DFT results

r²SCAN run on Ba3Eu2MoO9 [C2/m] finished: occupation n_5p per Ba atom = 5.9, centroid of the occupied Ba 5p PDOS (E_VBM = 0) = -12.37 eV, occupation n_5d per Eu atom = 1.3, centroid of the occupied Eu 5d PDOS (E_VBM = 0) = -3.16 eV, occupation n_4f per Eu atom = 6.2, centroid of the occupied Eu 4f PDOS (E_VBM = 0) = -1.20 eV
r²SCAN run on CaPbAc2O6 [P2_1/c] finished: occupation n_5f per Ac atom = 0.4, centroid of the occupied Ac 5f PDOS (E_VBM = 0) = -1.51 eV, occupation n_2p per O atom = 4.9, centroid of the occupied O 2p PDOS (E_VBM = 0) = -1.37 eV
r²SCAN run on Pd4Cu5Sb [P-1] finished: occupation n_4d per Pd atom = 9.4, barycentre of the filled part of the Pd 4d band referenced to the Fermi energy = -3.20 eV, occupation n_3d per Cu atom = 9.8, barycentre of the filled part of the Cu 3d band referenced to the Fermi energy = -2.58 eV, occupation n_5s per Sb atom = 1.6, barycentre of the filled part of the Sb 5s band referenced to the Fermi energy = -10.43 eV
r²SCAN run on cubic perovskite CsYbF3 finished: occupation n_2p per F atom = 5.6, barycentre of the filled part of the F 2p band referenced to the Fermi energy = -8.35 eV
r²SCAN run on Li3RhH6 [Pnma] finished: occupation n_4d per Rh atom = 8.4, centroid of the occupied Rh 4d PDOS (E_VBM = 0) = -1.46 eV, occupation n_1s per H atom = 1.3, centroid of the occupied H 1s PDOS (E_VBM = 0) = -2.46 eV
r²SCAN run on Mg3Cu4Zn2 [C2/m] finished: occupation n_3d per Cu atom = 9.8, barycentre of the filled part of the Cu 3d band referenced to the Fermi energy = -3.20 eV, occupation n_3d per Zn atom = 10, barycentre of the filled part of the Zn 3d band referenced to the Fermi energy = -7.58 eV
r2SCAN+rVV10 run on Na2Cu(C5O5)2·6H2O [P-1] finished: occupation n_3d per Cu atom = 9.2, centroid of the occupied Cu 3d PDOS (E_VBM = 0) = -2.20 eV, occupation n_1s per H atom = 0.4, centroid of the occupied H 1s PDOS (E_VBM = 0) = -7.82 eV, occupation n_2p per C atom = 2.2, centroid of the occupied C 2p PDOS (E_VBM = 0) = -6.57 eV
r²SCAN run on V5Mo2Al2 [P-1] finished: occupation n_3d per V atom = 3.9, barycentre of the filled part of the V 3d band referenced to the Fermi energy = -1.47 eV, occupation n_4d per Mo atom = 5.4, barycentre of the filled part of the Mo 4d band referenced to the Fermi energy = -2.41 eV, occupation n_3p per Al atom = 2.5, barycentre of the filled part of the Al 3p band referenced to the Fermi energy = -3.38 eV
r2SCAN+rVV10 run on C7H6O5 [P2_1/c] finished: occupation n_2p per C atom = 2.5, centroid of the occupied C 2p PDOS (E_VBM = 0) = -5.43 eV, occupation n_1s per H atom = 0.5, centroid of the occupied H 1s PDOS (E_VBM = 0) = -7.38 eV, occupation n_2p per O atom = 4.6, centroid of the occupied O 2p PDOS (E_VBM = 0) = -5.10 eV
r2SCAN+rVV10 run on CsRbSiSeS2 [C2/m] finished: occupation n_5p per Cs atom = 6.0, centroid of the occupied Cs 5p PDOS (E_VBM = 0) = -7.70 eV, occupation n_4p per Rb atom = 6.0, centroid of the occupied Rb 4p PDOS (E_VBM = 0) = -10.26 eV, occupation n_3p per Si atom = 2.2, occupation n_4p per Se atom = 5.0
r2SCAN+rVV10 run on C8H20Br4N2Pb [P2_1/c] finished: occupation n_2p per N atom = 3.9, centroid of the occupied N 2p PDOS (E_VBM = 0) = -8.45 eV, occupation n_1s per H atom = 0.6, centroid of the occupied H 1s PDOS (E_VBM = 0) = -6.05 eV, occupation n_6s per Pb atom = 2.0, centroid of the occupied Pb 6s PDOS (E_VBM = 0) = -6.61 eV
r²SCAN run on ScInAl2 [P4/mmm] finished: occupation n_3p per Al atom = 2.1, barycentre of the filled part of the Al 3p band referenced to the Fermi energy = -3.67 eV
r²SCAN run on Mg4In2Sn3 [P-1] finished: occupation n_5s per In atom = 1.5, barycentre of the filled part of the In 5s band referenced to the Fermi energy = -5.16 eV, occupation n_5p per In atom = 2.6, barycentre of the filled part of the In 5p band referenced to the Fermi energy = -3.18 eV, occupation n_5s per Sn atom = 1.7, barycentre of the filled part of the Sn 5s band referenced to the Fermi energy = -6.96 eV
r²SCAN run on Mg3PtAl3Ge2 [P-62m] finished: occupation n_5d per Pt atom = 9.1, barycentre of the filled part of the Pt 5d band referenced to the Fermi energy = -4.33 eV, occupation n_3p per Al atom = 2.4, barycentre of the filled part of the Al 3p band referenced to the Fermi energy = -4.09 eV, occupation n_4s per Ge atom = 1.5, barycentre of the filled part of the Ge 4s band referenced to the Fermi energy = -8.70 eV
r²SCAN run on CeCoC2 [Cc] finished: occupation n_5d per Ce atom = 2.1, barycentre of the filled part of the Ce 5d band referenced to the Fermi energy = -3.80 eV, occupation n_4f per Ce atom = 1.1, barycentre of the filled part of the Ce 4f band referenced to the Fermi energy = -0.64 eV, occupation n_3d per Co atom = 7.8, barycentre of the filled part of the Co 3d band referenced to the Fermi energy = -1.99 eV
r²SCAN run on MgHgO2 [R-3m] finished: occupation n_5d per Hg atom = 9.6, centroid of the occupied Hg 5d PDOS (E_VBM = 0) = -6.63 eV, occupation n_2p per O atom = 5.3, centroid of the occupied O 2p PDOS (E_VBM = 0) = -1.93 eV
r²SCAN run on BaPdIn5 [P4/mmm] finished: occupation n_5p per In atom = 2.0, barycentre of the filled part of the In 5p band referenced to the Fermi energy = -2.66 eV
r²SCAN run on MnCuZnGa [Pmmm] finished: occupation n_4s per Ga atom = 1.4, barycentre of the filled part of the Ga 4s band referenced to the Fermi energy = -7.00 eV, occupation n_4p per Ga atom = 3.0, barycentre of the filled part of the Ga 4p band referenced to the Fermi energy = -3.74 eV
r²SCAN run on La2MgAu4Al3 [P-4m2] finished: occupation n_3p per Al atom = 2.5, barycentre of the filled part of the Al 3p band referenced to the Fermi energy = -2.76 eV
r2SCAN+rVV10 run on C14H14ClN3O [P-1] finished: occupation n_2p per C atom = 2.7, centroid of the occupied C 2p PDOS (E_VBM = 0) = -5.23 eV, occupation n_1s per H atom = 0.6, centroid of the occupied H 1s PDOS (E_VBM = 0) = -5.60 eV, occupation n_2p per O atom = 4.7, centroid of the occupied O 2p PDOS (E_VBM = 0) = -3.39 eV
r²SCAN run on Mn2Co2Ir2GaAl [P-4m2] finished: occupation n_4s per Ga atom = 1.2, barycentre of the filled part of the Ga 4s band referenced to the Fermi energy = -7.83 eV, occupation n_4p per Ga atom = 2.6, barycentre of the filled part of the Ga 4p band referenced to the Fermi energy = -4.27 eV, occupation n_3p per Al atom = 2.5, barycentre of the filled part of the Al 3p band referenced to the Fermi energy = -4.22 eV
r2SCAN+rVV10 run on C21H19P [P1] finished: occupation n_2p per C atom = 3.1, centroid of the occupied C 2p PDOS (E_VBM = 0) = -5.19 eV, occupation n_1s per H atom = 0.7, centroid of the occupied H 1s PDOS (E_VBM = 0) = -5.82 eV, occupation n_3p per P atom = 3.0, centroid of the occupied P 3p PDOS (E_VBM = 0) = -3.29 eV
r2SCAN+rVV10 run on C10H8N2OS2 [P-1] finished: occupation n_2p per C atom = 2.8, centroid of the occupied C 2p PDOS (E_VBM = 0) = -4.75 eV, occupation n_1s per H atom = 0.7, centroid of the occupied H 1s PDOS (E_VBM = 0) = -5.48 eV, occupation n_2p per O atom = 4.6, centroid of the occupied O 2p PDOS (E_VBM = 0) = -3.10 eV
r²SCAN run on ScRu3Ga4 [Pmma] finished: occupation n_4p per Ga atom = 2.1, barycentre of the filled part of the Ga 4p band referenced to the Fermi energy = -3.93 eV